Computed values

HSE12 predicts that cubic ordered PbSe$_{0.5}$Te$_{0.5}$ [#227] (remark: doubtful: it includes the strain energy of another functional's geometry) has an energy relative to the P4/mmm order of -26.29 meV/atom.